[r²SCAN] SrScHfPt2 in I-4m2, tetragonal: size of the Sc NMR quadrupolar coupling C_Q = 20.5 MHz, highest Sc NQR frequency = 4.40 MHz, EFG asymmetry parameter η at the Hf site = 0.00